Simulation summary

[rev-vdW-DF2] ZrWS2 in Pmm2: unit cell volume = 64.02 Å³, number of formula units Z = 1
[PET-OMat-S (machine-learned potential)] B2 PtTi: conventional cell volume (Z = 1) = 32.05 Å³
[r2SCAN+rVV10] NaSn2Cl5 in I4/mcm: unit cell volume = 815.0 Å³, number of formula units Z = 4
[CHGNet 0.3.0 (machine-learned potential)] antifluorite Rb2Te in Fm-3m: volume of the unit cell = 637.0 Å³, number of atoms in the cell = 12
[r2SCAN+SOC] ZrTaC in C2/m: unit cell volume (Z = 4) = 185.1 Å³, volume per atom = 15.42 Å³
[r2SCAN] AuPd4 in I4/mmm: conventional cell volume (10 atoms) = 154.3 Å³
[PBEsol] TiAg in P4/nmm: unit cell volume (4 atoms) = 65.54 Å³
[r2SCAN] ThRh3Au2 in Cmmm: cell volume V = 627.8 Å³, number of atoms in the cell = 36